Computed values

compound & space group & theory & result \\
\hline
CaPtGe & Imm2 & DFT-r2SCAN & volume of the conventional unit cell 237.3 Å³; number of formula units Z 4 \\
orthorhombic YSc$_3$AlN$_5$ & Imm2, orthorhombic & PET-MAD-S 1.6 (machine-learned potential) & volume of the conventional unit cell (20 atoms) 229.6 Å³ \\
trigonal ordered Ba$_{0.5}$Sr$_{0.5}$ZnGe & P$\bar{3}$m1, trigonal & MACE-MPA-0 (machine-learned potential) & volume of the conventional unit cell (6 atoms) 161.0 Å³; volume per atom 26.83 Å³ \\
NaZnFeF6 & P-31c & r2SCAN+U & volume of the conventional unit cell 210.6 Å³; number of atoms in the cell 18 \\
Y2Bi4O9 & C222 & DFT-HSE06 & volume of the conventional unit cell (30 atoms) 491.4 Å³ \\
monoclinic MgHf$_4$N$_5$ & C2/m, monoclinic & DFT-r2SCAN & volume of the conventional unit cell (20 atoms) 226.8 Å³ \\
rhombohedral KMg$_4$Sb$_3$ & R$\bar{3}$m, rhombohedral & DFT-r2SCAN & volume of the conventional unit cell (hexagonal axes) 731.7 Å³; number of atoms in the cell 24 \\
Li2SrAs & P4/nmm & r2SCAN+rVV10 & volume of the conventional unit cell (8 atoms) 194.8 Å³; volume per atom 24.35 Å³ \\